We ran r2SCAN meta-GGA on PbGeSi4 (Imm2) and found that its unit-cell volume is 279.7 Å³, its number of atoms in the cell is 12 and its volume per atom is 23.31 Å³. We ran r²SCAN+rVV10 on Bi$_3$AgS$_5$ (C2/m, monoclinic) and found that its unit cell volume (Z = 4) is 879.5 Å³. When BaSO$_3$ (P2$_1$/m, monoclinic) is calculated with PET-OMAD-S (machine-learned potential), the cell volume (Z = 2) is 160.7 Å³ and the volume per atom is 16.07 Å³. We ran r2SCAN meta-GGA on PuKGeO$_5$ (C2/c, monoclinic) and found that its cell volume V (32 atoms) is 496.6 Å³ and its volume per atom is 15.52 Å³. We ran r2SCAN meta-GGA on Ir$_3$Te$_4$Se$_2$ (P$\bar{1}$, triclinic) and found that its unit-cell volume (9 atoms) is 215.3 Å³. When SnCuSc$_2$ (P4/mmm, tetragonal) is calculated with optPBE-vdW, the unit cell volume is 80.55 Å³, the number of formula units Z is 1 and the volume per atom is 20.14 Å³. We ran SevenNet-l3i5 (machine-learned potential) on ScZnCsF$_6$ (P312, trigonal) and found that its unit cell volume is 176.0 Å³ and its number of formula units Z is 1. When IrCs$_2$Cl$_4$IBr (I4mm, tetragonal) is calculated with DFT (PBEsol), the volume of the conventional unit cell (18 atoms) is 556.8 Å³ and the volume per atom is 30.93 Å³.